First-principles data

r2SCAN+rVV10 run on Ge₂AsTe₆ (C2/c, No. 15) finished: distance to the convex hull = 96 meV per atom, atomisation energy per atom = 2.85 eV atom⁻¹, total DOS at the Fermi energy = 0.42 per eV per atom, unenhanced Sommerfeld coefficient γ = 9.00 mJ/(mol K²), mass density = 6.40 g/cm3, formation enthalpy with spin-orbit coupling = 0.059 eV atom⁻¹